r²SCAN run on Mn₅P (Cmmm) finished: energy above the hull (EAH) = 128 meV/atom, cohesive energy = 3.40 eV/atom, total DOS at the Fermi energy = 0.65 per eV per atom, band-structure Sommerfeld coefficient γ_band = 9.12 mJ/(mol K²), density = 6.35 g/cm³
r²SCAN run on Ni₄YCaP₄ (P4/mmm) finished: energy above the hull (EAH) = 0.0 meV/atom, cohesive energy = 4.85 eV/atom, total DOS at the Fermi energy = 0.36 per eV per atom, band-structure Sommerfeld coefficient γ_band = 8.5 mJ/(mol K²), density = 5.79 g/cm³
r²SCAN run on InPd₄Mn (C2/m) finished: energy above the hull (EAH) = 52 meV/atom, cohesive energy = 4.14 eV/atom, total DOS at the Fermi energy = 0.35 per eV per atom, band-structure Sommerfeld coefficient γ_band = 4.92 mJ/(mol K²), density = 10.51 g/cm³
r²SCAN run on Pd₆Mg₅P (Cmmm) finished: energy above the hull (EAH) = 64 meV/atom, cohesive energy = 3.69 eV/atom, total DOS at the Fermi energy = 0.37 per eV per atom, band-structure Sommerfeld coefficient γ_band = 10.4 mJ/(mol K²), density = 7.13 g/cm³
r2SCAN+rVV10 run on VNb₃Te₈ (R3̄m) finished: energy above the hull (EAH) = 43 meV/atom, cohesive energy = 4.28 eV/atom, total DOS at the Fermi energy = 0.32 per eV per atom, band-structure Sommerfeld coefficient γ_band = 9.1 mJ/(mol K²), density = 6.77 g/cm³, formation energy with SOC = -0.500 eV/atom
r²SCAN run on NiPdCuAl (I-4m2) finished: energy above the hull (EAH) = 40 meV/atom, cohesive energy = 4.53 eV/atom, total DOS at the Fermi energy = 0.26 per eV per atom, band-structure Sommerfeld coefficient γ_band = 2.48 mJ/(mol K²), density = 8.50 g/cm³
r²SCAN run on MgCa₈N₄ (I4/m) finished: energy above the hull (EAH) = 56 meV/atom, cohesive energy = 3.67 eV/atom, total DOS at the Fermi energy = 0.24 per eV per atom, band-structure Sommerfeld coefficient γ_band = 7.3 mJ/(mol K²), density = 2.30 g/cm³
r²SCAN run on PdBa₂Ge (Amm2) finished: energy above the hull (EAH) = 43 meV/atom, cohesive energy = 3.67 eV/atom, total DOS at the Fermi energy = 0.40 per eV per atom, band-structure Sommerfeld coefficient γ_band = 3.76 mJ/(mol K²), density = 5.80 g/cm³
r²SCAN run on Ru₄NbHf₅ (P4/mmm) finished: energy above the hull (EAH) = 21 meV/atom, cohesive energy = 7.01 eV/atom, total DOS at the Fermi energy = 0.41 per eV per atom, band-structure Sommerfeld coefficient γ_band = 9.6 mJ/(mol K²), density = 13.22 g/cm³, formation energy with SOC = -0.679 eV/atom
r²SCAN run on Nb10Si6B (P-31m) finished: energy above the hull (EAH) = 0.0 meV/atom, cohesive energy = 6.54 eV/atom, total DOS at the Fermi energy = 0.39 per eV per atom, band-structure Sommerfeld coefficient γ_band = 15.6 mJ/(mol K²), density = 7.01 g/cm³
r²SCAN run on Sc2Ni6Si (P-3m1) finished: energy above the hull (EAH) = 45 meV/atom, cohesive energy = 5.03 eV/atom, total DOS at the Fermi energy = 0.48 per eV per atom, band-structure Sommerfeld coefficient γ_band = 10.26 mJ/(mol K²), density = 6.78 g/cm³
r²SCAN run on Mg5NiPd6 (Immm) finished: energy above the hull (EAH) = 39 meV/atom, cohesive energy = 3.74 eV/atom, total DOS at the Fermi energy = 0.41 per eV per atom, band-structure Sommerfeld coefficient γ_band = 11.6 mJ/(mol K²), density = 7.51 g/cm³
r²SCAN run on ZnRhCaGe₂ (I4̄m2) finished: energy above the hull (EAH) = 71 meV/atom, cohesive energy = 3.91 eV/atom, total DOS at the Fermi energy = 0.51 per eV per atom, band-structure Sommerfeld coefficient γ_band = 6.00 mJ/(mol K²), density = 6.47 g/cm³
r²SCAN run on ScY₃CSb₂ (Immm) finished: energy above the hull (EAH) = 24 meV/atom, cohesive energy = 5.18 eV/atom, total DOS at the Fermi energy = 0.57 per eV per atom, band-structure Sommerfeld coefficient γ_band = 9.38 mJ/(mol K²), density = 5.57 g/cm³, formation energy with SOC = -1.024 eV/atom
r²SCAN run on Ca₆Si₂Bi (Immm) finished: energy above the hull (EAH) = 78 meV/atom, cohesive energy = 3.28 eV/atom, total DOS at the Fermi energy = 0.36 per eV per atom, band-structure Sommerfeld coefficient γ_band = 7.74 mJ/(mol K²), density = 3.12 g/cm³, formation energy with SOC = -0.586 eV/atom
r²SCAN run on PdRhNi₂Si₂ (P4mm) finished: energy above the hull (EAH) = 0.0 meV/atom, cohesive energy = 5.39 eV/atom, total DOS at the Fermi energy = 0.32 per eV per atom, band-structure Sommerfeld coefficient γ_band = 4.50 mJ/(mol K²), density = 8.64 g/cm³
r²SCAN run on Ag2Ga5 (R-3m) finished: energy above the hull (EAH) = 168 meV/atom, cohesive energy = 2.69 eV/atom, total DOS at the Fermi energy = 0.34 per eV per atom, band-structure Sommerfeld coefficient γ_band = 5.67 mJ/(mol K²), density = 7.49 g/cm³
r²SCAN run on Rh2InAs (P21/c) finished: energy above the hull (EAH) = 0.0 meV/atom, cohesive energy = 4.58 eV/atom, total DOS at the Fermi energy = 0.41 per eV per atom, band-structure Sommerfeld coefficient γ_band = 3.88 mJ/(mol K²), density = 9.67 g/cm³
r²SCAN run on Ti2AlB2 (P4/mbm) finished: energy above the hull (EAH) = 88 meV/atom, cohesive energy = 5.83 eV/atom, total DOS at the Fermi energy = 0.32 per eV per atom, band-structure Sommerfeld coefficient γ_band = 3.75 mJ/(mol K²), density = 4.30 g/cm³
r²SCAN run on CaAg6Sn2 (P4/mmm) finished: energy above the hull (EAH) = 58 meV/atom, cohesive energy = 3.00 eV/atom, total DOS at the Fermi energy = 0.27 per eV per atom, band-structure Sommerfeld coefficient γ_band = 5.76 mJ/(mol K²), density = 7.94 g/cm³, formation energy with SOC = -0.130 eV/atom
r²SCAN run on PtV₂TiN (P4/mmm) finished: energy above the hull (EAH) = 0.0 meV/atom, cohesive energy = 6.01 eV/atom, total DOS at the Fermi energy = 0.37 per eV per atom, band-structure Sommerfeld coefficient γ_band = 4.40 mJ/(mol K²), density = 9.36 g/cm³, formation energy with SOC = -1.107 eV/atom
r²SCAN run on Rh₂Ni₉Co (P4/mmm) finished: energy above the hull (EAH) = 18 meV/atom, cohesive energy = 4.78 eV/atom, total DOS at the Fermi energy = 1.01 per eV per atom, band-structure Sommerfeld coefficient γ_band = 28.7 mJ/(mol K²), density = 9.76 g/cm³
r²SCAN run on Ba4Al3Sn (Pmm2) finished: energy above the hull (EAH) = 105 meV/atom, cohesive energy = 3.15 eV/atom, total DOS at the Fermi energy = 0.56 per eV per atom, band-structure Sommerfeld coefficient γ_band = 10.56 mJ/(mol K²), density = 4.00 g/cm³, formation energy with SOC = -0.375 eV/atom
r²SCAN run on Zn₂Mg₄Y (Cmmm) finished: energy above the hull (EAH) = 30 meV/atom, cohesive energy = 2.16 eV/atom, total DOS at the Fermi energy = 0.40 per eV per atom, band-structure Sommerfeld coefficient γ_band = 6.58 mJ/(mol K²), density = 3.55 g/cm³